We ran r²SCAN+D3(BJ) on an atomically thin sheet of InGaS₂Se in #36 (1L) and found that its energy of cleavage is 0.29 J/m².
When SrMgZn₂Ga₂ in #164 is calculated with r2SCAN, the mean atomic volume is 20.6 Å3/atom.
When LaNi₉Si₄ in #140 is calculated with r2SCAN, the number of electrons in occupied 5d states per La atom is 2.4, the occupied La 5d band centre relative to E_F is -3.16 eV, the number of electrons in occupied 4f states per La atom is 0.2, the occupied La 4f band centre relative to E_F is -2.17 eV, the number of electrons in occupied 3d states per Ni atom is 8.9 and the occupied Ni 3d band centre relative to E_F is -2.23 eV.
We ran r²SCAN+U on Ba₂CuZnFe₂F₁₄ in #15 and found that its single-crystal elastic constant C44 is 19.2 GPa, its single-crystal elastic constant C55 is 25.8 GPa, its single-crystal elastic constant C66 is 17.0 GPa, its single-crystal elastic constant C15 is -3.1 GPa, its single-crystal elastic constant C25 is 0.1 GPa and its single-crystal elastic constant C35 is 8.4 GPa.
When Sc2MnIr5B2 in P4/mbm is calculated with r2SCAN, the density of states at the Fermi level is 0.28 per eV per atom.
We ran r2SCAN on Ca₄MnN₄ in #2 and found that its single-crystal elastic constant C11 is 178 GPa, its single-crystal elastic constant C12 is 71.2 GPa, its single-crystal elastic constant C13 is 51.6 GPa, its single-crystal elastic constant C22 is 175 GPa, its single-crystal elastic constant C23 is 72.9 GPa and its single-crystal elastic constant C33 is 132 GPa.
When CuAuTe₃ in #15 is calculated with r²SCAN, with independent particles, the film extinction coefficient at 365 nm is 1.81 and the real part of the film's complex refractive index at 365 nm is 2.58.
We ran r2SCAN on Ba₂PdAg in #123 and found that its average QTAIM charge of Ba is 1.15 e, its average QTAIM charge of Pd is -1.31 e and its average QTAIM charge of Ag is -0.98 e.
When the (10-10) surface of Sc4AsTe3 in P63/mmc is calculated with RPBE, the non-dissociative NH₃ adsorption energy with the RPBE functional is -0.79 eV.
When S substituting for O (site 4 of 8) in Ca3LaTi4O12 in Pm (1 in 24) is calculated with r2SCAN, the electronic density of states near the Fermi level (within about 0.4 eV) is 0.233 states/eV per atom.
We ran r2SCAN on the CoPd (112̄0) surface in #187 (5.3-Å-thick slab) and found that its work function is 4.61 eV.
When PbTeO₄ in #15 is calculated with r2SCAN, the E above hull is 0.0 meV/atom, the cohesive energy per atom is 3.94 eV per atom, the crystallographic density D_x is 8.20 g/cm^3 and the ΔE_f with SOC is -1.127 eV per atom.